First-principles data

Crystal & Space group & System & Method & (2+/0) level relative to the valence band maximum [eV] & (2+/0) level's depth below the conduction band minimum [eV] \\
\hline
LaInS₃ & #62 & Cr_In & r2SCAN with HSE06 band edges & 0.60 & 1.19 \\